First-principles data

MgPd2Cu2 in C2/m; r²SCAN; elastic stiffness constant C11: 200 GPa; elastic stiffness constant C12: 111 GPa; elastic stiffness constant C13: 94.3 GPa; elastic stiffness constant C22: 169 GPa; elastic stiffness constant C23: 117 GPa; elastic stiffness constant C33: 198 GPa
NbMoO4 in Cmmm; r2SCAN+U; elastic stiffness constant C44: 54.1 GPa; elastic stiffness constant C55: 138 GPa; elastic stiffness constant C66: 22.8 GPa
AgBiSCl2 in Cmcm; r²SCAN; elastic stiffness constant C44: 20.2 GPa; elastic stiffness constant C55: 14.3 GPa; elastic stiffness constant C66: 16.3 GPa
Co2Ni2Pt in C2/m; r²SCAN; elastic stiffness constant C11: 359 GPa; elastic stiffness constant C12: 176 GPa; elastic stiffness constant C13: 140 GPa; elastic stiffness constant C22: 271 GPa; elastic stiffness constant C23: 177 GPa; elastic stiffness constant C33: 349 GPa
Sr3Fe2O5 in Immm; r2SCAN+U; elastic stiffness constant C44: 98.0 GPa; elastic stiffness constant C55: 45.0 GPa; elastic stiffness constant C66: 49.0 GPa
C4H8MnN2O6 in C2/c; r2SCAN+U+rVV10; elastic stiffness constant C44: 17.0 GPa; elastic stiffness constant C55: 14.2 GPa; elastic stiffness constant C66: 3.3 GPa; elastic stiffness constant C15: 8.8 GPa; elastic stiffness constant C25: -0.3 GPa; elastic stiffness constant C35: 10.2 GPa
LaRuPdSi2 in I-4m2; r²SCAN; elastic stiffness constant C11: 233 GPa; elastic stiffness constant C12: 109 GPa; elastic stiffness constant C13: 86.7 GPa; elastic stiffness constant C33: 157 GPa; elastic stiffness constant C44: 96.2 GPa; elastic stiffness constant C66: 116 GPa
MgScRhO4 in Imma; r²SCAN; elastic stiffness constant C11: 295 GPa; elastic stiffness constant C12: 115 GPa; elastic stiffness constant C13: 126 GPa; elastic stiffness constant C22: 291 GPa; elastic stiffness constant C23: 146 GPa; elastic stiffness constant C33: 183 GPa
SrCa2Ni in C2/m; r²SCAN; elastic stiffness constant C44: 10.4 GPa; elastic stiffness constant C55: 12.1 GPa; elastic stiffness constant C66: 13.2 GPa; elastic stiffness constant C15: 6.7 GPa; elastic stiffness constant C25: 0.4 GPa; elastic stiffness constant C35: -1.5 GPa
YbPtGa in Pnma; r²SCAN; elastic stiffness constant C11: 133 GPa; elastic stiffness constant C12: 79.2 GPa; elastic stiffness constant C13: 74.4 GPa; elastic stiffness constant C22: 162 GPa; elastic stiffness constant C23: 109 GPa; elastic stiffness constant C33: 156 GPa
Ni5Cu6 in C2/m; r²SCAN; elastic stiffness constant C44: 116 GPa; elastic stiffness constant C55: 50.3 GPa; elastic stiffness constant C66: 114 GPa; elastic stiffness constant C15: -23.8 GPa; elastic stiffness constant C25: 1.5 GPa; elastic stiffness constant C35: 29.4 GPa
Na3Ca2BiO6 in Fddd; r²SCAN; elastic stiffness constant C44: 57.6 GPa; elastic stiffness constant C55: 49.0 GPa; elastic stiffness constant C66: 60.0 GPa
Sr2MgBiSb in Cmc2_1; r2SCAN+rVV10; elastic stiffness constant C11: 78.2 GPa; elastic stiffness constant C12: 25.3 GPa; elastic stiffness constant C13: 24.0 GPa; elastic stiffness constant C22: 57.6 GPa; elastic stiffness constant C23: 21.9 GPa; elastic stiffness constant C33: 38.0 GPa
FeAsSe in P2_1; r²SCAN; elastic stiffness constant C11: 289 GPa; elastic stiffness constant C12: 49.9 GPa; elastic stiffness constant C13: 59.9 GPa; elastic stiffness constant C22: 326 GPa; elastic stiffness constant C23: 46.8 GPa; elastic stiffness constant C33: 287 GPa
Bi2Sn2Te5 in P-3m1; r2SCAN+rVV10; elastic stiffness constant C11: 68.1 GPa; elastic stiffness constant C12: 21.6 GPa; elastic stiffness constant C13: 19.6 GPa; elastic stiffness constant C33: 32.9 GPa; elastic stiffness constant C44: 23.4 GPa; elastic stiffness constant C14: -12.4 GPa
Zn4Si2O7(OH)2·H2O in Imm2; r²SCAN; elastic stiffness constant C44: 16.5 GPa; elastic stiffness constant C55: 29.5 GPa; elastic stiffness constant C66: 21.9 GPa